| Crystal | Symmetry | Theory | Worst-axis resistivity scaling figure of merit ρ_0 × λ [×10⁻¹⁶ Ω m²] |
|---|---|---|---|
| BaAu4Zn6 | #187 | DFT (r2SCAN) | 16.5 |